P63/mmc NbSe2(0001)/I4/mmm Pt2Si(101) interface / r2SCAN+rVV10 / work of separation 1.09 J/m² / shortest distance across 2.58 Å / contact potential 0.750 eV
NaTlNbCl6 (P-31c) / r2SCAN+rVV10 shifted to the HSE06 gap / refractive index at long wavelengths 1.93 / electronic permittivity 3.73 / refractive index at 589 nm 1.78 / birefringence at long wavelengths 0.038 / birefringence at 589 nm 0.100 / onset of direct absorption at 1 per μm 1.55 eV
Zr2Pd4Pt (C2/m) / r²SCAN / absorption of a small sphere in water (400 to 700 nm) 10 μm²/μm³ / absorption of a small sphere in water (700 to 1350 nm) 5.5 μm²/μm³
Ti2NbSe4 (C2/m) / r²SCAN / field gradient Vzz (Ti) -3.18 ×10²¹ V/m² / field gradient's asymmetry (Ti) 0.28 / quadrupole coupling size (Ti) 19.0 MHz / highest NQR line (Ti) 4.04 MHz / field gradient Vzz (Nb) -3.14 ×10²¹ V/m² / field gradient's asymmetry (Nb) 0.53
Cs3K3P2 (R-3m) / LDA / calculated band gap 0.00 eV
BiNiO3 (P-1) / r2SCAN+U / formation energy -1.19 eV/atom
YPd3Zn9 (C2/m) / r²SCAN / nearest neighbours (Zn–Zn) 2.54 Å / nearest neighbours (Pd–Zn) 2.57 Å / nearest neighbours (Y–Zn) 3.06 Å
PH4Br (P4/nmm) / r2SCAN+rVV10 / hole mass (in the ab plane) 2.3 m_e / hole mass (along c) 2.5 m_e